- SnGe4Se3Te2 [I4mm]: LAK mh* (harmonic average over directions) 0.079 m0
- rock-salt zinc oxide [Fm-3m], -1.5% uniaxial strain along [111]: mBJ (remark: doubtful) mh* (harmonic average over directions) 0.935 m0 [lab value: unstrained ZnO (P63mc): hole mass = 0.59 m_e (overall value)]
- In2PbF4 [I4/mmm]: rev-vdW-DF2 mh* (harmonic average over directions) 1.897 m0
- Ag2InGaF6 [C2/m]: LDA mh* (harmonic average over directions) 0.931 m0
- CsHgInF6 [P312]: LDA (remark: doubtful) mh* (harmonic average over directions) 7.443 m0
- LaScAg2Cd2P4 [P3m1], 2 + 2 superlattice: BEEF-vdW mh* (harmonic average over directions) 0.215 m0
- MgHg2Se3 [Cmc21]: r²SCAN mh* (harmonic average over directions) 0.229 m0, ω_max(Γ) of the simulation cell 279.5 cm-1
- Si3Ge2Sn [Cm]: vdW-DF2 mh* (harmonic average over directions) 0.113 m0
- MgZnIn4O8 [Amm2]: PBEsol mh* (harmonic average over directions) 1.723 m0, 50th-percentile optical transition energy 6.940 eV
- In7GaSe4S4 [P3m1], at 0.5 GPa: SCAN+rVV10 mh* (harmonic average over directions) 0.321 m0
- Sr3CaS2O2 [Cmmm]: r²SCAN+D3(BJ)-ATM mh* (harmonic average over directions) 0.894 m0, ω_max(Γ) of the simulation cell 342.8 cm-1
- Ag2Zn2AlGaTe6 [P1]: r²SCAN+D4 (remark: doubtful) mh* (harmonic average over directions) 0.624 m0
- RbTlBa2Cl6 [R3]: PBEsol mh* (harmonic average over directions) 6.828 m0, modulus of rigidity (Hill average) 5.01 GPa, VRH-averaged elastic modulus E 13.74 GPa, elastic modulus C11 29.51 GPa, elastic modulus C12 19.67 GPa
- YLuNb2O8 [C2], 1 + 1 superlattice: PBEsol mh* (harmonic average over directions) 1.753 m0
- MgZn5Se2Te4 [P3m1]: PBEsol mh* (harmonic average over directions) 0.279 m0
- SnTeS4 [P-1], +1% biaxial strain in the (100) plane, other dimensions held: r²SCAN+D3(BJ) mh* (harmonic average over directions) 0.939 m0, E(ε) − E(0) 0.706 meV atom⁻¹, average in-plane stress (tensile positive) 0.475 GPa